Calculated properties

compound & space group & theory & maximum clamped-ion Pockels coefficient [pm/V] \\
\hline
SrLaMgNbO6 & I-4 & r²SCAN & 0.78 \\